1. Y3LuB4 (Cm): SG4 volume 17 Å³ per atom